Computed values

- cesium gold sulfide (Cs4Au6S5) (P31m): r2SCAN+rVV10 CV,m at 50 K 210 J/(mol K), CV,m at 100 K 274 J/(mol K), CV,m at 200 K 333 J/(mol K), CV,m at 298 K 352 J/(mol K), CV,m at 600 K 369 J/(mol K), CV,m at 1000 K 372 J/(mol K)
- CaAg4Ga intermetallic (F-43m): r²SCAN formation energy relative to the convex hull 107 meV atom⁻¹, E_coh per atom 2.86 eV atom⁻¹, DOS at EF 0.41 per eV per atom, band value of the electronic specific heat coefficient 5.76 mJ/(mol K²), calculated density 7.54 g/cm^3